InPdNi2Sc4 (R-3m, #166) was studied in DFT-r2SCAN, where its energy above hull equals 75 meV/atom, its cohesive energy equals 4.53 eV/atom, its states at Fermi level equals 0.55 per eV per atom, its unenhanced Sommerfeld coefficient equals 10.32 mJ/(mol K²) and its density equals 6.01 g/cm³. Within r2SCAN+U, PuCm2O6 (P-3m1, #164) is found to have an energy above hull of 0.0 meV/atom, a states at Fermi level of 0.30 per eV per atom, an unenhanced Sommerfeld coefficient of 0.84 ×10⁻⁴ k_B/K per atom, a density of 11.63 g/cm³ and a net moment of 16 μB per formula unit. BiY7Se5 (Cmcm, #63) was studied in r2SCAN+rVV10, where its energy above hull equals 1 meV/atom, its cohesive energy equals 5.33 eV/atom, its states at Fermi level equals 0.50 per eV per atom, its unenhanced Sommerfeld coefficient equals 15.3 mJ/(mol K²), its density equals 6.19 g/cm³ and its formation energy with spin-orbit coupling equals -1.745 eV/atom. Al2Ag (Pmmn, #59) was studied in DFT-r2SCAN, where its energy above hull equals 16 meV/atom, its cohesive energy equals 3.36 eV/atom, its states at Fermi level equals 0.29 per eV per atom, its unenhanced Sommerfeld coefficient equals 2.04 mJ/(mol K²) and its density equals 5.51 g/cm³. Ru3GaGe2 (P4/mmm) was studied in DFT-r2SCAN, where its energy above hull equals 8 meV/atom, its cohesive energy equals 5.20 eV/atom, its states at Fermi level equals 0.26 per eV per atom, its unenhanced Sommerfeld coefficient equals 3.66 mJ/(mol K²) and its density equals 10.59 g/cm³. SnInNi3Se2 (R-3m, #166) was studied in DFT-r2SCAN, where its energy above hull equals 64 meV/atom, its cohesive energy equals 3.85 eV/atom, its states at Fermi level equals 0.49 per eV per atom, its unenhanced Sommerfeld coefficient equals 7.98 mJ/(mol K²), its density equals 7.88 g/cm³ and its formation energy with spin-orbit coupling equals -0.323 eV/atom. ZnBe2Zr2 (Cmmm, #65) was studied in DFT-r2SCAN, where its energy above hull equals 0.0 meV/atom, its cohesive energy equals 4.35 eV/atom, its states at Fermi level equals 0.49 per eV per atom, its unenhanced Sommerfeld coefficient equals 5.80 mJ/(mol K²) and its density equals 5.71 g/cm³. Within DFT-r2SCAN, Ni5Si (Amm2, #38) is found to have an energy above hull of 107 meV/atom, a cohesive energy of 4.84 eV/atom, a states at Fermi level of 1.01 per eV per atom, an unenhanced Sommerfeld coefficient of 14.28 mJ/(mol K²) and a density of 8.47 g/cm³.